Simulation summary

| Crystal | Symmetry | Theory | R at λ = 450 nm [%] | R at λ = 550 nm [%] | R at λ = 633 nm [%] | R at λ = 650 nm [%] |
|---|---|---|---|---|---|---|
| HfTi3P4 | P3m1, No. 156 | r2SCAN meta-GGA | 45 | 47 | 53 | 54 |
| PrIrIn5 | P4/mmm, No. 123 | r2SCAN meta-GGA | 55 | 55 | 56 | 56 |
| MgAl11 | P6/mmm | r2SCAN meta-GGA | 92 | 92 | 92 | 92 |
| CaRhSi4 | C2/m, No. 12 | r2SCAN meta-GGA | 49 | 51 | 54 | 54 |
| Y8GeAs3Te4 | R-3m, No. 166 | r²SCAN+rVV10 | 32 | 29 | 29 | 29 |
| BaSrAu3 | Cmcm | r2SCAN meta-GGA | 40 | 44 | 47 | 48 |
| Tb2OsB6 | Pbam | r2SCAN meta-GGA | 44 | 44 | 44 | 44 |
| YAuIn | P63/mmc | r2SCAN meta-GGA | 59 | 62 | 63 | 62 |
| MgZn2-type ZrRe2 | - | r2SCAN meta-GGA | 55 | 61 | 67 | 67 |
| ScZr3Ni8 | R3m, No. 160 | r2SCAN meta-GGA | 53 | 62 | 70 | 70 |
| BaRhAl | Pnma, No. 62 | r2SCAN meta-GGA | 51 | 54 | 54 | 53 |
| Y3IrPdAl2Sn2 | Amm2 | r2SCAN meta-GGA | 44 | 48 | 46 | 46 |
| Hf5Rh3 | P4/mmm | r2SCAN meta-GGA | 46 | 55 | 53 | 54 |
| Mg4Ir7Ge6 | Im-3m, No. 229 | r2SCAN meta-GGA | 47 | 47 | 44 | 44 |
| Ca3PdIn3Sn2 | P-62m, No. 189 | r2SCAN meta-GGA | 50 | 60 | 62 | 62 |
| SrNiSb | P63/mmc, No. 194 | r²SCAN+rVV10 | 28 | 46 | 41 | 39 |